r²SCAN + spin-orbit coupling gives positive charge carriers (holes) in orthorhombic barium indium oxide Ba4In6O13 (Iba2) (remark: The undoped crystal's own electrons and holes change the coefficient by 10 μV/K or more up to 10¹⁸ per cm³ at 900 K, and the second set's often at heavier doping and lower temperature too. Those values hang on the gap, and on giving electrons and holes the same relaxation time. r2SCAN usually makes a gap too narrow. HSE06 gives these bands a gap of 1.65 eV) a Seebeck coefficient at 300 K (doping 1e+18 per cm³) of 501 μV/K, a Seebeck coefficient at 300 K (doping 1e+19 per cm³) of 303 μV/K, a Seebeck coefficient at 300 K (doping 1e+20 per cm³) of 110 μV/K and a Seebeck coefficient at 300 K (doping 1e+21 per cm³) of 14 μV/K. HSE06 + spin-orbit coupling predicts that holes in Mg3(AsO4)2 (P21/c) (remark: The holes are so heavy that they may hop rather than move in bands, which the calculation assumes) has a Seebeck coefficient at 300 K (doping 1e+18 per cm³) of 829 μV/K, a Seebeck coefficient at 300 K (doping 1e+19 per cm³) of 630 μV/K, a Seebeck coefficient at 300 K (doping 1e+20 per cm³) of 432 μV/K and a Seebeck coefficient at 300 K (doping 1e+21 per cm³) of 234 μV/K. r²SCAN + spin-orbit coupling predicts that conduction-band electrons in triclinic ruthenium molybdenum selenide RuMo2Se4 (P-1) (remark: The undoped crystal's own electrons and holes change the coefficient by 10 μV/K or more up to 10¹⁸ per cm³ at 600 K and up to 10¹⁹ at 900 K, and the second set's often at heavier doping and lower temperature too. Those values hang on the gap, and on giving electrons and holes the same relaxation time. r2SCAN usually makes a gap too narrow. HSE06 gives these bands a gap of 0.85 eV) has a Seebeck coefficient at 300 K (doping 1e+18 per cm³) of -500 μV/K, a Seebeck coefficient at 300 K (doping 1e+19 per cm³) of -306 μV/K, a Seebeck coefficient at 300 K (doping 1e+20 per cm³) of -139 μV/K and a Seebeck coefficient at 300 K (doping 1e+21 per cm³) of -59 μV/K. HSE06 + spin-orbit coupling predicts that positive charge carriers (holes) in monoclinic silver zinc phosphate (P2_1/c) has a Seebeck coefficient at 300 K (doping 1e+18 per cm³) of 744 μV/K, a Seebeck coefficient at 300 K (doping 1e+19 per cm³) of 546 μV/K, a Seebeck coefficient at 300 K (doping 1e+20 per cm³) of 348 μV/K and a Seebeck coefficient at 300 K (doping 1e+21 per cm³) of 159 μV/K.